Calculated properties

## NiAs-type TiTe (P6₃/mmc)
DFT-LDA results
unit cell volume: 80.99 Å³
number of atoms in the cell: 4
volume per atom: 20.25 Å³

## D03-ordered BeFe₃
r²SCAN results
unit cell volume: 173.9 Å³
number of atoms in the cell: 16

## demicheleite-(Cl) (BiSCl)
HSE06+D3 results
unit cell volume (12 atoms): 293.5 Å³
volume per atom: 24.46 Å³

## Nb₅CN₄ (I4/m)
GGA-PBE results
unit cell volume (20 atoms): 218.7 Å³
volume per atom: 10.93 Å³

## Al₆ZnMg₂ (C2/m)
r²SCAN results
unit cell volume (18 atoms): 326.3 Å³

## VCsO₃ (Pbcm)
PET-OMat-S+D3(BJ) (machine-learned potential) results
unit cell volume: 394.2 Å³
number of formula units Z: 4

## Cu₃PdNi₂P₆ (R-3)
HSE results
unit cell volume (hexagonal axes, Z = 3): 505.3 Å³

## Ni₃Fe₃Sb₂As (P-6)
HSE results
remark: not the ground state
unit cell volume: 137.0 Å³
number of atoms in the cell: 9
volume per atom: 15.22 Å³

## SnCsI₂Br perovskite (P4/mmm)
MACE-MPA-0 (machine-learned potential) results
unit cell volume (Z = 1): 233.4 Å³

## SrBa₅Te₂O₁₂ (P-1)
r2SCAN+rVV10 results
unit cell volume: 325.4 Å³
number of formula units Z: 1

## Ti (Fm-3m)
GGA-PBE results
unit cell volume (4 atoms): 69.53 Å³

## C15 TaV2 (Fd-3m)
DFT-LDA results
unit cell volume: 342.0 Å³
number of formula units Z: 8
volume per atom: 14.25 Å³